1T-titanium disulphide / r2SCAN+rVV10 / sliding energy barrier: 3.26 meV Å⁻² / interlayer sliding barrier (at the harder gap if there are two): 3.26 meV Å⁻²
Rb<sub>2</sub>Mg(SO<sub>4</sub>)<sub>2</sub>·6H<sub>2</sub>O [P2<sub>1</sub>/c] / DFT (r2SCAN) / K<sub>0</sub>: 27 GPa